Computed values

Within r2SCAN, LaBe2N2 (space group I4/mcm) is found to have a crystal density of 5.17 g/cm³, a formation energy ΔE$_{cp}$ relative to the most competing phases of 4 meV/atom, a cohesive energy per atom of 5.45 eV per atom and a DOS at the Fermi level of 0.22 per eV per atom. Within r²SCAN+rVV10, Re2Cu8Al5 (space group I4/mmm) is found to have a crystal density of 8.90 g/cm³, a formation energy ΔE$_{cp}$ relative to the most competing phases of 47 meV/atom, a cohesive energy per atom of 4.72 eV per atom and a DOS at the Fermi level of 0.28 per eV per atom. Within PBE, orthorhombic sodium tetrafluoroborate is found to have a crystal density of 2.37 g/cm³ and a cohesive energy per atom of 4.95 eV per atom. Measurements on it find a density of 2.49 g/cm³ (ferruccite, observed). RuIrP (space group F$\bar{4}$3m, No. 216) was studied in r2SCAN, where its crystal density equals 12.75 g/cm³, its cohesive energy per atom equals 6.04 eV per atom and its DOS at the Fermi level equals 0.81 per eV per atom. Within r²SCAN+U, Ac$_2$MnMoO$_6$ (space group P$\bar{1}$, No. 2) is found to have a crystal density of 8.44 g/cm³ and a formation energy ΔE$_{cp}$ relative to the most competing phases of 20 meV/atom. Within r2SCAN, CaNbN2 (space group P4/nmm) is found to have a crystal density of 4.50 g/cm³, a cohesive energy per atom of 5.67 eV per atom and a DOS at the Fermi level of 0.64 per eV per atom. Within r²SCAN+U, Mg2Ni3O8 (space group R-3m) is found to have a crystal density of 4.35 g/cm³. CoCr$_2$O$_7$ (space group R$\bar{3}$c, No. 167) was studied in r²SCAN+U, where its crystal density equals 2.86 g/cm³ and its formation energy ΔE$_{cp}$ relative to the most competing phases equals 7 meV/atom. Within r²SCAN+rVV10, scheelite-type KOsO$_4$ is found to have a crystal density of 4.97 g/cm³, a formation energy ΔE$_{cp}$ relative to the most competing phases of -18 meV/atom and a cohesive energy per atom of 4.90 eV per atom. cubic molybdenum trioxide was studied in r2SCAN, where its crystal density equals 4.39 g/cm³, its formation energy ΔE$_{cp}$ relative to the most competing phases equals 116 meV/atom and its cohesive energy per atom equals 5.49 eV per atom. When MoO3 (Pnma) is measured, the density is 4.7 g/cm³ (298 K). When MoO3 (rhombic, Pnma) is measured, the cohesive energy is 5.5367 eV per atom (0 K). potassium ferrate (space group Pnma, No. 62) was studied in r2SCAN, where its crystal density equals 2.89 g/cm³, its formation energy ΔE$_{cp}$ relative to the most competing phases equals -99 meV/atom and its cohesive energy per atom equals 4.10 eV per atom. As measured, K2FeO4 (Pnma) has a density of 2.829 g/cm³. Within r²SCAN+U, LiLaVO4 (space group P4/nmm) is found to have a crystal density of 5.31 g/cm³ and a formation energy ΔE$_{cp}$ relative to the most competing phases of 69 meV/atom. Within r2SCAN, Na$_2$CdO$_2$ (space group P2$_1$/c, No. 14) is found to have a crystal density of 4.42 g/cm³, a formation energy ΔE$_{cp}$ relative to the most competing phases of -1 meV/atom and a cohesive energy per atom of 3.13 eV per atom. zinc peroxide (space group Pa$\bar{3}$, No. 205) was studied in r2SCAN, where its crystal density equals 5.59 g/cm³, its formation energy ΔE$_{cp}$ relative to the most competing phases equals 213 meV/atom and its cohesive energy per atom equals 3.27 eV per atom. In the lab, it shows a density of 5.5 g/cm³. Within PBE, cesium oxide (space group Pa$\bar{3}$, No. 205) is found to have a crystal density of 4.74 g/cm³, a formation energy ΔE$_{cp}$ relative to the most competing phases of 93 meV/atom and a cohesive energy per atom of 2.40 eV per atom. As measured, Cs2O (R-3m) has a cohesive energy of 2.58 eV per atom (heats of formation). As measured, Cs2O (hexagonal, R-3m) has a density of 4.65 g/cm³ (298 K). NbW2MoS8 (space group Pmm2) was studied in vdW-DF3-opt2, where its crystal density equals 6.22 g/cm³, its formation energy ΔE$_{cp}$ relative to the most competing phases equals 6 meV/atom and its DOS at the Fermi level equals 0.24 per eV per atom. Within r2SCAN, AcThSnI (space group R3m, No. 160) is found to have a crystal density of 8.01 g/cm³, a formation energy ΔE$_{cp}$ relative to the most competing phases of 255 meV/atom, a cohesive energy per atom of 4.33 eV per atom and a DOS at the Fermi level of 0.58 per eV per atom. CrNiRh (space group Amm2, No. 38) was studied in r2SCAN, where its crystal density equals 9.51 g/cm³, its formation energy ΔE$_{cp}$ relative to the most competing phases equals 41 meV/atom, its cohesive energy per atom equals 4.59 eV per atom and its DOS at the Fermi level equals 0.86 per eV per atom. Ca2PO3N (space group Pnma) was studied in r2SCAN, where its crystal density equals 3.33 g/cm³, its formation energy ΔE$_{cp}$ relative to the most competing phases equals -21 meV/atom and its cohesive energy per atom equals 5.63 eV per atom. chalcopyrite zinc tin arsenide was studied in PBE, where its crystal density equals 5.28 g/cm³, its formation energy ΔE$_{cp}$ relative to the most competing phases equals -71 meV/atom, its cohesive energy per atom equals 2.74 eV per atom and its DOS at the Fermi level equals 0.00 per eV per atom. In the lab, it shows a density of 5.53 g/cm³ (298 K, pycnometry). Cs$_2$LiScCl$_6$ (space group Fm$\bar{3}$m, No. 225) was studied in r²SCAN+rVV10, where its crystal density equals 3.35 g/cm³, its formation energy ΔE$_{cp}$ relative to the most competing phases equals -21 meV/atom and its cohesive energy per atom equals 3.99 eV per atom. ordered Cs$_{0.75}$Na$_{0.25}$Sn (space group Cmcm, No. 63) was studied in PBE, where its crystal density equals 4.16 g/cm³, its formation energy ΔE$_{cp}$ relative to the most competing phases equals -12 meV/atom and its cohesive energy per atom equals 2.30 eV per atom. MgZrF6 (space group Fm-3m) was studied in r2SCAN, where its crystal density equals 2.99 g/cm³. CaMn$_4$Fe$_3$O$_{12}$ (space group Im$\bar{3}$, No. 204) was studied in r2SCAN, where its crystal density equals 5.29 g/cm³, its formation energy ΔE$_{cp}$ relative to the most competing phases equals 91 meV/atom, its cohesive energy per atom equals 5.14 eV per atom and its DOS at the Fermi level equals 0.27 per eV per atom.